Within r²SCAN+rVV10, Sr2InBiAs (P21/m) is found to have a hull distance of 46 meV per atom, an energy of cohesion of 3.39 eV atom⁻¹, a Fermi-level density of states of 0.19 per eV per atom, a band-structure Sommerfeld coefficient γ_band of 2.20 mJ/(mol K²), a density ρ of 6.08 g cm⁻³ and an energy of formation including the spin-orbit interaction of -0.958 eV atom⁻¹.
Within DFT-r2SCAN, rhombohedral Sr₂Pd₃Au (R3̄m) is found to have a hull distance of 0.0 meV per atom, an energy of cohesion of 3.92 eV atom⁻¹, a Fermi-level density of states of 0.40 per eV per atom, a band-structure Sommerfeld coefficient γ_band of 5.58 mJ/(mol K²), a density ρ of 9.19 g cm⁻³ and an energy of formation including the spin-orbit interaction of -0.702 eV atom⁻¹.
tetragonal Ca₂MgRh₄Ga₃ (P4̄m2) was studied in DFT-r2SCAN, where its hull distance equals 60 meV per atom, its energy of cohesion equals 4.31 eV atom⁻¹, its Fermi-level density of states equals 0.30 per eV per atom, its band-structure Sommerfeld coefficient γ_band equals 7.1 mJ/(mol K²) and its density ρ equals 6.57 g cm⁻³.
non-crystalline Si₀.₈₉Ba₀.₁₁O₁.₈₉ was studied in r²SCAN+rVV10 (remark: a learned potential made the glass), where its vibrational entropy at 300 K equals 1.89 k_B per atom and its ZPE equals 99.9 meV per atom.
Within DFT-r2SCAN, SrPdGa (P-6m2) is found to have a hull distance of 39 meV per atom, an energy of cohesion of 3.59 eV atom⁻¹, a Fermi-level density of states of 0.70 per eV per atom, a band-structure Sommerfeld coefficient γ_band of 4.92 mJ/(mol K²) and a density ρ of 5.93 g cm⁻³.
Within r²SCAN+U, monoclinic Ag₃MnCl₂F₆ (C2/m) is found to have a hull distance of 0.0 meV per atom, a Fermi-level density of states of 0.32 per eV per atom, a band-structure Sommerfeld coefficient γ_band of 8.9 mJ/(mol K²) and a density ρ of 4.95 g cm⁻³.
Within DFT-r2SCAN, cubic BaMg₃Cu (Pm3̄m) is found to have a hull distance of 70 meV per atom, an energy of cohesion of 2.24 eV atom⁻¹, a Fermi-level density of states of 0.33 per eV per atom, a band-structure Sommerfeld coefficient γ_band of 3.90 mJ/(mol K²) and a density ρ of 3.37 g cm⁻³.
Within ab initio molecular dynamics (PBEsol, at a learned potential's melting point), orthorhombic MgAu₃Al₅ (Imm2) (temperature: melting, phases: both) is found to have a latent heat of melting from ab initio MD of 165.6 kJ/mol, a DFT-MD solid-to-liquid volume change at Tm of -2.6 %, a DFT-MD liquid density ρL at the computed Tm of 7.39 g cm⁻³, an AIMD density of states at the Fermi level of the liquid at the calculated melting point of 0.37 per eV and atom and a solid-phase volume Vs at the calculated Tm (AIMD) of 19.23 Å³ per atom.